barium hexafluorotitanate (BaTiF₆) in Fm3̄m by DFT-LDA (remark: doubtful) → electron effective mass 4.21 m_0